Calculated properties

Formula & Symmetry & System & Functional & Remark & Result & measured \\
\hline
Cr2 O6 Sn1 Zn1 & #146 & - & r2SCAN+U & - & electron density-of-states effective mass 2.8 mₑ; effective density of states in the conduction band at 300 K 1.2e+20 cm^-3; spacing of the two lowest conduction bands in the spin channel of the CBM 0.11 eV; energy offset to the CBM of the other spin channel 0.13 eV; effective hole mass 4.3 mₑ; hole DOS mass mdh 6.9 mₑ & - \\
Al1 As3 Ga2 In2 Sb2 & #8 & - & DFT-r2SCAN & - & mixing energy relative to Ga4AlAs3Sb2 and In4AlAs3Sb2 in the R3m structure 9.868 meV per atom & - \\
Cr2O(PO4) & C2/c & at 300 K & r2SCAN+U & - & κL 6.6 W/m·K; lattice contribution to thermal conductivity in the isotopically pure limit 6.7 W/m·K; lattice thermal conductivity at a grain size of 100 nm 4.8 W/m·K; phonon thermal diffusivity 2.7 mm²/s; CV 2.50 MJ/(m³ K); heat-capacity-weighted anharmonic linewidth (% of frequency) 1.8 & - \\
Co1 Mn1 & #166 & - & DFT-PBEsol & - & lowest zone-center optical phonon frequency (negative if imaginary) 127.7 cm^-1 & - \\
Ag4 Bi1 P10 & #160 & - & DFT-r2SCAN & - & (ρλ)_max (worst transport axis) 96.8 ×10⁻¹⁶ Ω m² & - \\
F1 K1 Se2 Zr1 & #11 & - & r2SCAN+rVV10 & - & energy separation between the two highest valence bands 0.17 eV & - \\
C9H6N2OS2 & P-1 & - & r2SCAN+rVV10 shifted to the HSE06 gap & - & calculated energy difference ΔE (absorption onset minus band gap) 0.09 eV; direct absorption onset at α = 10 μm⁻¹ 2.66 eV; absorption coefficient at 589 nm from direct transitions 0.00 per μm; ideal solar conversion efficiency of a 0.5 micron thick PV cell without phonon-assisted absorption 9.6 % & - \\
O9 P3 Te1 & #9 & - & DFT-r2SCAN & - & elastic stiffness constant C11 54.1 GPa; elastic stiffness constant C12 23.0 GPa; elastic stiffness constant C13 21.0 GPa; elastic stiffness constant C22 74.5 GPa; elastic stiffness constant C23 24.0 GPa; elastic stiffness constant C33 52.8 GPa & - \\
O12 Pu3 Rb4 Sr1 & #229 & - & r2SCAN+U & - & cell volume per atom 17 Å³/atom & - \\
Pd1 Rh1 Ti4 & #123 & -3% (001) biaxial strain, out-of-plane dimension fixed & DFT-r2SCAN & - & lowest zone-center optical phonon frequency (negative if imaginary) 112.0 cm^-1 & - \\
CoSbS & P213 & - & r2SCAN+rVV10 & - & lattice thermal conductivity along the a axis at 300 K from the Boltzmann transport equation with r2SCAN 16.38 W/m·K; phonon thermal conductivity along b at 300 K from r²SCAN Boltzmann transport calculations 16.38 W/m·K; c-axis phonon thermal conductivity κph at T = 300 K (Boltzmann transport equation, r²SCAN meta-GGA) 16.38 W/m·K; Λ at κ_cum/κL = 0.5 (r2SCAN phonon BTE, 300 K) 94.8 nm; isotropic average of the lattice thermal conductivity tensor at 300 K without isotopic disorder (phonon Boltzmann equation, r2SCAN meta-GGA) 16.58 W/m·K; Γ_4ph/Γ_total of heat-carrying phonons at 300 K (r2SCAN, BTE) 2.5 % & CoSbS (phase not stated): thermal conductivity 9.6 W/(m K) (298 K) \\
HfPd2 & I4/mmm & - & r2SCAN+rVV10+SOC & - & mean density of states in a window of roughly ±0.2 eV centred on EF 0.569 states/eV per atom; average Fermi velocity 4.333 10⁵ m/s & - \\
Al1 Rh4 Sc2 Y1 & #123 & spin-orbit: if heavy & isotropic Eliashberg theory in r2SCAN & - & superconducting critical temperature Tc (isotropic Migdal–Eliashberg, r2SCAN, with any spin–orbit coupling correction) 0.0 K & - \\
BiScS3 & P21/m & interstitial Bi, in the growth that favours it most & r2SCAN+rVV10 with HSE06 band edges & further charges may be stable & defect formation energy at mid-gap 0.44 eV & - \\
Hf2N & Pnnm & (101) surface & DFT-r2SCAN & - & surface energy per unit area 2.4 J/m^2 & - \\
Ca1 Pd2 Sc1 & #123 & - & DFT-r2SCAN & - & magnitude of e²qQ/h at the Sc site 6.03 MHz; highest NQR transition frequency for Sc 1.29 MHz; EFG tensor eigenvalue Vzz for Pd -1.20 ×10²¹ V/m²; asymmetry parameter of the electric field gradient at Pd 0.00; magnitude of e²qQ/h at the Pd site 19.1 MHz; highest NQR transition frequency for Pd 5.73 MHz & - \\
Na2H4TeO6 & C2/c & - & r2SCAN+rVV10 & - & effective mass of holes at an angle of 3° to [10−1] 17 mₑ; hole effective mass along b 37 mₑ & - \\
Mg1 N2 Zn2 & #164 & - & DFT-r2SCAN & - & cell length a 3.311 Å; lattice parameter c 5.728 Å; ρ_calc 5.589 g/cc; average nearest-neighbour interatomic distance 2.083 Å; min. Zn–1NN distance 2.021 Å; longest Zn–X distance (X = first-shell neighbor) 2.021 Å & - \\
Ce3 Fe1 In1 S7 & #173 & - & DFT-r2SCAN & - & cohesive energy 5.06 eV per atom; ρ_calc 4.88 g/cc & - \\
HgMoO4 & C2/c & - & r2SCAN+D4 & - & magnetic moment per atom 0.0 μ_B/atom & - \\
In2 O7 Ti2 & #12 & - & DFT-PBEsol & - & bulk modulus K 135 GPa & - \\
SnSbSe3 & R3m & - & r2SCAN+rVV10 & - & colour parameter L* 76; a* (CIELAB colour) -1; CIELAB b* 0.00; chroma (C*ab) 1 & - \\
ethanenitrile (C2H3N) & #36 & - & r2SCAN+rVV10 & - & band gap pressure coefficient -275 meV/GPa; calculated hydrostatic deformation potential of the gap (dE_g/dlnV) 3.44 eV; calculated rate of change of the minimum vertical gap with the natural logarithm of volume 2.66 eV; hydrostatic bulk modulus 12.5 GPa & - \\
KPuSnF6 & P3 & - & DFT-r2SCAN & - & first-neighbor distance r(Sn–F) 2.23 Å; first-neighbor distance r(Pu–F) 2.40 Å; first-neighbor distance r(K–F) 2.53 Å & - \\
Ge1 N8 Si5 & #216 & - & DFT-r2SCAN & - & lowest zone-center optical phonon frequency (negative if imaginary) 298.6 cm^-1; direction-averaged lattice contribution to the thermal conductivity at 300 K 82.12 W/m·K; isotropic average of the lattice thermal conductivity tensor at 300 K in the absence of isotopic disorder 87.53 W/m·K & - \\
In1 Sr1 Zn1 & #194 & - & DFT-r2SCAN & - & DOS(EF) 0.51 per eV per atom & - \\
Ti2 Zn1 & #63 & - & DFT-r2SCAN & - & ε″ (interband, 0.5 eV) 62; ε″ (interband, 0.75 eV) 53; ε″ (interband, 1 eV) 48; ε″ (interband, 1.25 eV) 36; ε″ (interband, 1.5 eV) 27; ε″ (interband, 2 eV) 24 & - \\
Br1 Cl1 H1 Pu1 & #160 & - & r2SCAN+rVV10 & - & valence-band separation Ev1 − Ev2 within the VBM spin channel 0.00 eV & - \\
C7H6Cl2N4 & P21/c & Br on Cl's site, site 4e at 0.21 0.54 0.84, in equilibrium with the phases into which the crystal would decompose & r2SCAN+rVV10 with HSE06 band edges & - & defect formation energy at mid-gap 1.27 eV & - \\
Br4 Fr1 K3 & #65 & keeping the FrK3Cl4 lattice & DFT-r2SCAN & without LO-TO splitting & maximum zone-center phonon frequency (no LO-TO splitting) 172 cm^-1 & - \\
Ge1 In1 La1 S4 & #4 & point defect V_S, 2a (0.41, 0.52, 0.64) & r2SCAN+rVV10 with HSE06 band edges & further charges may be stable & charge-state transition level (2+/0) under the CBM 1.78 eV & - \\
Pt2 Rh1 Zn3 & #123 & - & DFT-r2SCAN & - & electrical resistivity at 300 K 5 micro-ohm cm & - \\